r²SCAN run on Ru2ScC2 in P-3m1 finished: density = 7.53 g/cm³, energy above competing phases = 61 meV/atom, cohesive energy = 6.62 eV/atom, states at Fermi level = 0.57 per eV per atom
GGA-PBEsol run on ZrTiSeS3O2, sheet, +2% biaxial strain in its plane (remark: doubtful) finished: electron affinity = 4.60 eV
r²SCAN+rVV10 run on Rb3AgO2 in Ibam finished: density = 4.73 g/cm³, cohesive energy = 2.90 eV/atom
r²SCAN+rVV10 run on ordered SiI0.5Cl0.5 in P3m1 finished: calculated Kane energy of the transition across the least direct gap = 0.24 eV
HSE run on zinc-blende cadmium(II) telluride, at 4 gigapascals finished: calculated band gap = 1.85 eV [measured: CdTe (cubic, F-43m) at ambient pressure: band gap 1.44 eV (direct)]
r²SCAN+rVV10 run on WO2Cl2·H2O in Pmn21 finished: net magnetic moment = 0.00 μB per atom
r²SCAN run on palladous oxide (PdO) in Fm-3m finished: largest atomic moment = 0.98 μB, magnetisation = 0.00 T, lead of parallel spins over the best other order = -153 meV per magnetic atom
r²SCAN run on AlScB4 in P6/mmm finished: width of the clear window above the lowest plasmon = 0.00 eV, width of the hyperbolic range of photon energy = 0.00 eV, chroma C* = 15, lightness L* = 57, redness a* = 10, yellowness b* = -10
r²SCAN+D4 run on NbSeCl in P63mc finished: net magnetic moment = 0.00 μB per atom
PET-OMat-S (machine-learned potential) run on orthorhombic iridium monosilicide, As_Si, substituted fraction x = 1/16 finished: substitution energy = 0.96 eV
PET-MAD-S 1.6+D3(BJ) (machine-learned potential) run on ordered Sb2S1.5Te1.5 in C2/m, nanosheet, 2L finished: cleavage energy = 0.31 J/m²
PET-OMat-S (machine-learned potential) run on ZnFeTe2 in P-3m1 finished: formation energy = -0.01 eV per atom
r²SCAN+U run on LiBiF4 in P4/nbm finished: density = 6.32 g/cm³, energy above competing phases = 14 meV/atom
GGA-PBE run on Mo4TaSc in F-43m, Zr_Sc, substituted fraction x = 1/4 finished: lattice constant a = 7.507 Å, mean distance from the doped site to its 16 nearest neighbours = 3.152 Å, change in volume per atom = 0.213 %
r²SCAN+D4 run on Ga2Bi3Te3Br9 in Cm finished: density = 5.05 g/cm³, energy above competing phases = 20 meV/atom
r²SCAN run on NaOsSiO5 in C2/c finished: density = 5.78 g/cm³, energy above competing phases = -2 meV/atom, cohesive energy = 5.55 eV/atom
r²SCAN with spin-orbit coupling, by independent particles and with the shift to HSE06's gap, at 589 nm run on dolomite (calcium magnesium dicarbonate), gap: HSE06, wavelength: 589, thickness: 500 finished: refractive index at 589 nm, if that lies below the direct gap with spin-orbit coupling = 1.64, birefringence at 589 nm, if that lies below the direct gap with spin-orbit coupling = 0.177
GGA-PBEsol run on cubic caesium silver bismuth bromide, at 6 gigapascals finished: lowest optical phonon at the zone centre (negative if imaginary) = -35.11 cm⁻¹
r²SCAN+U run on TiCr2BeO6 in R3 finished: volume = 9.5 Å³ per atom
r²SCAN with spin-orbit coupling run on Al2CF2 in P-3m1 finished: spin splitting at the valence edge in r2SCAN = 0.000 meV, Rashba coefficient of the valence edge in r2SCAN = 0.00 eV Å, spin splitting at the conduction edge in r2SCAN = 0.000 meV, Rashba coefficient of the conduction edge in r2SCAN = 0.00 eV Å, valley splitting of the valence edge in r2SCAN = 0.000 meV
PET-OMat-S+D3(BJ) (machine-learned potential) run on ordered Mo0.5W0.5S2 in Cm, nanosheet, 1 layer thick finished: cleavage energy = 0.50 J/m²
GGA-PBEsol run on PbFI in P4/nmm finished: elastic constant C13 = 13.77 GPa, elastic constant C33 = 13.96 GPa, elastic constant C44 = 9.95 GPa, Poisson's ratio (Hill average) = 0.246, longitudinal speed of sound in a polycrystal = 2.199 km/s, transverse speed of sound in a polycrystal = 1.276 km/s
PBE+D3(BJ) run on α-diarsenic tritelluride in C2/m, nanosheet, 2L finished: cleavage energy = 0.60 J/m²
r²SCAN run on RaZn2P2 in P-3m1 finished: electronic permittivity by r2SCAN = 10.67